Calculated properties

formula	space group	experiment	functional	remark	energy of formation [eV per atom]
MnFe₃	Pmmn, orthorhombic	-	SevenNet-0 (machine-learned potential)	-	0.02
Pt₃Cd₂In₂	R-3m, rhombohedral	-	r2SCAN	-	-0.49
double perovskite Ba2MnMoO6	Fm-3m	-	r²SCAN+U	-	-2.66
VF₄	I4/mmm, tetragonal	VF4 (P21/c): formation enthalpy -1343 kJ/mol (298 K)	r²SCAN+U+rVV10	-	-2.98
Zr3Ir2RhAl3	P-62m	-	HSE06	doubtful: it includes the strain energy of another functional's geometry	-1.08
DyMgAg	P-62m, hexagonal	-	r2SCAN	-	-0.29
Ba₂Sr₃Bi₃	P6₃/mcm, hexagonal	-	r²SCAN+rVV10	-	-1.10
PbCdS₂	R-3m, rhombohedral	-	TM	-	-0.60
Ba₂Ag(PO₄)₂	C2/m, monoclinic	-	r2SCAN	-	-2.59
Ca5Zr3Nb2C4O6	R-3m	-	r2SCAN	-	-2.23
InAlSe₃	P6₁, hexagonal	-	r²SCAN+rVV10	-	-0.85
TaNSe	R-3m, rhombohedral	-	LDA	doubtful: it includes the strain energy of another functional's geometry	-1.15
Sr2Al3Ge	Pmm2	-	r2SCAN	-	-0.44
Ag₂ZnCl₄	Aem2, orthorhombic	-	PBEsol	-	-0.70
K₂NaYI₆	R3, rhombohedral	-	r²SCAN+SOC	-	-1.76
CrMnCu6	P4/mmm	-	PBEsol	not the ground state	0.23